First-principles data

CaPdSi [P2_1/c, #14]; isotropic Eliashberg theory in r²SCAN; T_c (isotropic Migdal–Eliashberg): 1.3 K
ZrNb2C3 [C2/m, #12]; isotropic Eliashberg theory in r²SCAN; T_c (isotropic Migdal–Eliashberg): 8.5 K
ThOs2Al2B [P4/mmm, #123], spin-orbit: if heavy; Eliashberg theory (on r²SCAN's linear response, with PBEsol's spin-orbit correction); T_c (isotropic Migdal–Eliashberg): 1.2 K; T_c (anisotropic Eliashberg, r2SCAN, any SOC correction included): 1.5 K; dimensionless e-ph coupling constant: 0.53; ω_log (r2SCAN, with any SOC correction): 13.0 meV; Sommerfeld coefficient γ (r2SCAN, SOC-corrected where applicable): 11.36 mJ/(mol K²); clean-limit London penetration depth (r2SCAN, with any spin-orbit correction): 76 nm